Computed values

compound; space group; theory; remark; result
orthorhombic LaP₅O₁₄; -; HSE06; -; "theoretical smallest valence-to-conduction band separation at the same k-point 7.54 eV; theoretical band gap with SOC 7.45 eV"
CrCoCs₂Se₄; Fddd; r2SCAN+rVV10; -; electronic DOS at the Fermi energy 0.26 per eV per atom
ZnAg₆Mg; P-6m2; r2SCAN; -; "principal component of the electric field gradient at the magnesium site -0.18 ×10²¹ V/m²; η of the EFG at Mg 0.00; abs(C_Q) for Mg 0.884 MHz; highest Mg NQR frequency 0.265 MHz; principal component of the electric field gradient at the zinc site -0.40 ×10²¹ V/m²; η of the EFG at Zn 0.00"
Li3P; Fm-3m; r2SCAN+rVV10; -; magnetic moment per atom 0.00 Bohr magnetons per atom
PdK₂Si₅S₁₂; P4/nbm; r2SCAN; -; "crystal density 2.17 g/cm³; formation energy with respect to competing phases 14 meV atom⁻¹; atomization energy per atom 4.13 eV per atom"
Ir₅Ru₂Ni₂; P-1; r2SCAN; -; "C_abs/V of a small sphere in water (400–700 nm) 7.1 μm²/μm³; C_abs/V of a small sphere in water (700–1350 nm) 1.6 μm²/μm³"
Ga₂Sc₄O; I4/mmm; r2SCAN; -; "crystal density 4.31 g/cm³; formation energy with respect to competing phases 41 meV atom⁻¹; atomization energy per atom 4.86 eV per atom; density of states at the Fermi level 0.21 per eV per atom"
AlZrB₄; P6/mmm; r2SCAN; -; "wavelength of the dip in R(λ) 450 nm; dip reflectance 40 %"
Rh₂Sr₂Br; P6₃/mmc; r2SCAN+rVV10; -; "principal component of the electric field gradient at the bromine site -0.12 ×10²¹ V/m²; η of the EFG at Br 0.00; abs(C_Q) for Br 0.861 MHz; highest Br NQR frequency 0.430 MHz"
bilayer AgCSO3F3; -; r2SCAN+rVV10; this method failed a lab check: normal stiffness; out-of-plane interlayer force constant per unit area 39.9 GPa/nm
Sc4CoNi2Pd; R-3m; r2SCAN; -; "log-log slope of magnetic moment versus volume 2.11; bulk modulus 110 GPa"
Fe₃Ti₅; P4/mmm; r2SCAN; -; enthalpy of formation -0.12 eV per atom